Na [P63/mmc]
functional: PET-MAD-S 1.6 (machine-learned potential)
unit cell volume (2 atoms): 75.63 Å³

LiNH7B [Pnma]
functional: r2SCAN+rVV10
unit cell volume (40 atoms): 348.8 Å³
volume per atom: 8.720 Å³